Calculated properties

compound & space group & system & theory & remark & result \\
\hline
orthorhombic FeSe2 (010) on a tetragonal K2PdCl4 (001) substrate & - & - & r2SCAN+rVV10 & - & work of separation per unit area 0.16 J/m^2; d_min (film–substrate) 3.19 angstrom; interfacial dipole 0.91 eV \\
AgCuHgSnTe4 & I-4 & at 300 K & r2SCAN+rVV10 & - & cubic force at classical thermal amplitudes (% of harmonic) 25; percent 4-phonon contribution to τ⁻¹ of heat-carrying phonons 26; percentage of lattice thermal conductivity from wave-like tunnelling 5 \\
ScInGaAl3P6 & P3 & - & r2SCAN-L & - & volume 22 A^3/atom \\
cubic VSn & P2_13 & - & PBEsol & - & heat of formation 0.0 eV/atom \\
monoclinic K3Sc2USe6 & C2/m & - & r2SCAN+rVV10 & - & volume 27 A^3/atom \\
Mo2RuCu & Fm-3m & - & PET-OMat-S (machine-learned potential) & without LO-TO splitting & highest optical phonon frequency at Γ 174 cm^-1 \\
amorphous Al2O3-HfO2-La2O3-Sc2O3 (molar ratio 34.1:41.3:13.5:11.1) & - & - & r2SCAN+rVV10 & a learned potential made the glass & mass density (ρ) 5.775 g/cm3; Young's modulus of elasticity 124.512 GPa; average cation coordination 5.630; average bond length 2.085 angstrom; energy of formation ΔEf -3.547 eV/atom \\
rhombohedral Pt3AuBi8 & R-3 & - & r2SCAN+rVV10 & - & average interband ε₂ between 800 and 2500 nm 47 \\
tetragonal NiPt3Cu2 & P4/mmm & - & r2SCAN & - & free-carrier plasma frequency 5.52 eV; rms band velocity at the Fermi level 4.84 ×10⁵ m/s; ρλ 8.93 ×10⁻¹⁶ Ω m²; minimum unscreened plasma frequency 3.94 eV; largest intraband plasma frequency 6.16 eV; resistivity scaling figure of merit ρλ for the best axis 6.98 ×10⁻¹⁶ Ω m² \\
hexagonal SiHI3 & P6_3 & at 2 GPa & LDA & - & theoretical band gap 3.0 eV \\
tetragonal Ir2CoAl3 & P4/mmm & - & PBEsol+DMFT & - & largest long-lived d-shell local moment in the paramagnetic state 0.256 μ_B; highest instantaneous on-site magnetic moment of the d electrons 1.353 μ_B; effective mass enhancement 1.441 \\
orthorhombic Na3Am2(BO3)3 & Amm2 & - & r2SCAN shifted to the HSE06 gap & - & direct absorption edge (α = 1 μm⁻¹) 3.39 eV; theoretical absorption onset energy minus bandgap 0.26 eV; direct absorption edge (α = 10 μm⁻¹) 5.69 eV; direct absorption coefficient at 589 nm 0.00 per μm; ideal solar cell efficiency for a 0.5 μm thick absorber with direct absorption only 1.7 % \\